Q: What does r²SCAN give for the Sc5CP2(110) surface (#55) (top layer Sc, then ScP)?
A: The E_vac − E_F is 3.11 eV.

Q: What does r²SCAN give for the La3Ni2P2N3(103) surface (#139) (top layer La, then La and Ni)?
A: The E_vac − E_F is 3.13 eV.

Q: What does r2SCAN+rVV10 give for the (11-23) surface of keithconnite (Pd20Te7)?
A: The E_vac − E_F is 4.80 eV.

Task: estimate the r²SCAN result for the Co5SiB2(001) surface (#140).
Answer: E_vac − E_F 4.81 eV

Q: What does HLE17 give for the (001) surface of Hf2Sb (I4/mmm) (18.9 Å film)?
A: The E_vac − E_F is 4.21 eV.

Q: What does r²SCAN give for the Pt4Ag(110) surface (#87)?
A: The E_vac − E_F is 4.80 eV.

Task: estimate the HSE06 result for the La4Bi2AsN2(010) surface (#12) (film thickness 6.2 Å).
Answer: E_vac − E_F 2.69 eV

Task: estimate the LDA result for the Cr3Rh4(100) surface (#139) (film thickness 3.9 Å).
Answer: E_vac − E_F 4.40 eV